optPBE-vdW predicts that Bi₃Sr₄Rb₃KAs (space group I4mm) has a unit cell volume of 1095 Å³ and a number of atoms in the cell of 24.